orthorhombic La4N2S3 (Pnnm)
functional: DFT (r2SCAN)
N-site Vzz: 0.86 ×10²¹ V/m²
quadrupole asymmetry parameter for nitrogen: 0.13
magnitude of CQ(N): 0.425 MHz
highest zero-field quadrupole resonance frequency of the N nuclei: 0.333 MHz

orthorhombic Ba3MnN4 (Pbca)
functional: DFT (r2SCAN)
Mn-site Vzz: -1.37 ×10²¹ V/m²
quadrupole asymmetry parameter for manganese: 0.30
magnitude of CQ(Mn): 10.9 MHz
highest zero-field quadrupole resonance frequency of the Mn nuclei: 3.21 MHz

orthorhombic ScCoIr2B2 (Cmmm)
functional: DFT (r2SCAN)
Sc-site Vzz: -1.74 ×10²¹ V/m²
quadrupole asymmetry parameter for scandium: 0.28
magnitude of CQ(Sc): 9.24 MHz
highest zero-field quadrupole resonance frequency of the Sc nuclei: 1.96 MHz
Co-site Vzz: -0.47 ×10²¹ V/m²

tetragonal TaCo2Ru (P4/mmm)
functional: DFT (r2SCAN)
Ta-site Vzz: 3.76 ×10²¹ V/m²
quadrupole asymmetry parameter for tantalum: 0.00
magnitude of CQ(Ta): 288 MHz
highest zero-field quadrupole resonance frequency of the Ta nuclei: 61.8 MHz
Co-site Vzz: 1.65 ×10²¹ V/m²
quadrupole asymmetry parameter for cobalt: 0.30